{"compound": "As2TeSe2", "space_group": "C2/m", "method": "r²SCAN + spin-orbit coupling", "remark": "The undoped crystal's own electrons and holes change the coefficient by 10 μV/K or more up to 10¹⁸ per cm³ at 600 K and up to 10¹⁹ at 900 K, and the second set's often at heavier doping and lower temperature too. Those values, of which some even have their sign reversed, hang on the gap, and on giving electrons and holes the same relaxation time. r2SCAN usually makes a gap too narrow. HSE06 gives these bands a gap of 0.91 eV", "intrinsic Seebeck coefficient along the direction of highest electrical conductivity at 600 K [μV/K]": -522, "intrinsic Seebeck coefficient along the direction of highest electrical conductivity at 900 K [μV/K]": -369, "Seebeck coefficient S of the undoped material at 600 K along the axis of second-highest conductivity [μV/K]": -271, "Seebeck coefficient S of the undoped material at 900 K along the axis of second-highest conductivity [μV/K]": -227, "600 K undoped thermopower along the axis of third-highest σ [μV/K]": 378}